Computed values

With derived from Berry phases for the Born charges (r2SCAN+U), we obtain for Fe4O9Ti2 in #9 a maximum principal-axis Born charge Z* for Ti of 6.02 e.